DFT results

Q: What does DFT-PBE give for ZrMoGe2 in #166?
A: The conventional cell volume (hexagonal axes) is 223.9 Å³ and the number of formula units Z is 3.

Task: estimate the DFT (r2SCAN) result for In3BAs4 in Amm2.
Answer: unit cell volume 392.4 Å³, number of formula units Z 2 and volume per atom 24.53 Å³

Q: What does rVV10 give for Mo3Re2S10 in #8?
A: The unit cell volume is 553.1 Å³ and the number of formula units Z is 2.

Task: estimate the DFT (r2SCAN) result for Cd2Zn3S2Te3 in #160.
Answer: cell volume (hexagonal axes, 30 atoms) 818.0 Å³

Task: estimate the MACE-MPA-0+D3(BJ) (machine-learned potential) result for KTiHf2O6 in #38.
Answer: cell volume (Z = 2) 277.1 Å³

Q: What does DFT-PBEsol give for Tl2ClBr in #123?
A: The conventional cell volume (4 atoms) is 134.1 Å³ and the volume per atom is 33.52 Å³.

Q: What does r2SCAN+rVV10 give for K2ZnTiSe4 in #21?
A: The unit cell volume (Z = 2) is 421.3 Å³ and the volume per atom is 26.33 Å³.

Task: estimate the HSEsol result for WMoO4 in P21.
Answer: cell volume V 128.5 Å³ and number of formula units Z 2

Task: estimate the MACE-MPA-0 (machine-learned potential) result for Y3ScIn2N6 in #47.
Answer: unit-cell volume 164.9 Å³ and number of atoms in the cell 12

Task: estimate the r2SCAN+rVV10 result for Ba2La14Al4O5Te2 in #139.
Answer: cell volume V (Z = 2) 1449 Å³

Task: estimate the PET-OMat-S (machine-learned potential) result for Cu4Ni2Sn3Sb3 in #155.
Answer: unit cell volume (hexagonal axes) 671.7 Å³ and number of formula units Z 3

Q: What does DFT-PBE give for alpha-tin in #227?
A: The cell volume V (8 atoms) is 294.5 Å³ and the volume per atom is 36.81 Å³.

Task: estimate the PET-OMAD-S (machine-learned potential) result for CdHg2Se3 in F222 (remark: doubtful: it relaxed to a cell whose proportions differ from the given one's by over 8%).
Answer: unit cell volume 533.7 Å³ and number of atoms in the cell 24

Task: estimate the DFT (r2SCAN) result for Y3In in #194.
Answer: unit cell volume 233.4 Å³ and number of formula units Z 2

Task: estimate the HSEsol result for RbCuFe2Se4 in #144.
Answer: unit cell volume 588.2 Å³ and number of formula units Z 3

Task: estimate the PBE+D3 result for zinc-blende BeS in F-43m.
Answer: volume of the conventional unit cell (Z = 4) 111.7 Å³

Task: estimate the DFT-PBEsol result for Ni3Au3Sn2 in #6.
Answer: unit cell volume 123.2 Å³ and number of atoms in the cell 8

Task: estimate the DFT (r2SCAN) result for Nowotny–Juza LiCdP.
Answer: unit cell volume (Z = 4) 226.1 Å³ and volume per atom 18.84 Å³

Task: estimate the PBE+D3(BJ) result for Ga2Se2Te in #160.
Answer: volume of the conventional unit cell (hexagonal axes) 345.5 Å³, number of formula units Z 3 and volume per atom 23.03 Å³

Q: What does r2SCAN+rVV10 give for SbPS4 in P-1?
A: The cell volume V is 1846 Å³, the number of atoms in the cell is 72 and the volume per atom is 25.64 Å³.

Task: estimate the DFT (r2SCAN) result for WIr8Hg in I4/mmm.
Answer: volume of the conventional unit cell (40 atoms) 599.2 Å³ and volume per atom 14.98 Å³

Q: What does DFT (r2SCAN) give for Mg2Rh3As3 in #71?
A: The unit-cell volume is 555.5 Å³ and the number of atoms in the cell is 32.

Task: estimate the optB86b-vdW result for Tl2SiS3 in P-1.
Answer: conventional cell volume (12 atoms) 313.1 Å³ and volume per atom 26.09 Å³

Q: What does DFT (r2SCAN) give for YHfRuIr in I4/mmm?
A: The cell volume V is 294.7 Å³, the number of formula units Z is 4 and the volume per atom is 18.42 Å³.

Q: What does DFT (r2SCAN) give for NaPSe3 in #12?
A: The unit cell volume is 538.2 Å³ and the number of atoms in the cell is 20.

Task: estimate the revPBE result for Na3WO4Cl in P4/nmm.
Answer: conventional cell volume 331.6 Å³ and number of atoms in the cell 18

Task: estimate the SevenNet-0 (machine-learned potential) result for PdAuNiSn2 in #156.
Answer: cell volume V 95.22 Å³, number of atoms in the cell 5 and volume per atom 19.04 Å³

Q: What does DFT (r2SCAN) give for HfSi3O8 in #21?
A: The cell volume V (24 atoms) is 236.0 Å³.

Task: estimate the DFT (r2SCAN) result for BaN4 in #62.
Answer: unit cell volume (Z = 4) 373.0 Å³ and volume per atom 18.65 Å³

Q: What does hybrid DFT (HSE06) give for Zn2HgS3 in #36?
A: The unit cell volume (24 atoms) is 521.9 Å³.

Q: What does DFT-PBE give for Hf2Ti2C3N in #160?
A: The unit cell volume (hexagonal axes, Z = 3) is 269.8 Å³.

Task: estimate the r2SCAN+rVV10 result for Sr3Al2Sb4 in #12.
Answer: unit cell volume (18 atoms) 569.3 Å³